With r2SCAN meta-GGA, we obtain for Ba2CoNiO5 [C2, No. 5] a volume of the unit cell (36 atoms) of 540.0 Å³. Calculations on NaDyW2O8 [I-4] with r2SCAN meta-GGA yield a volume of the unit cell of 301.7 Å³ and a number of formula units Z of 2. With PBE+U, we obtain for O6Sr2TaTi [P4/mmm, No. 123] a volume of the unit cell of 129.3 Å³, a number of formula units Z of 1 and a volume per atom of 12.93 Å³. With r2SCAN meta-GGA, we obtain for Br3Cl3Ge2Li2 [R3, No. 146] a volume of the unit cell (hexagonal axes) of 824.1 Å³ and a number of atoms in the cell of 30.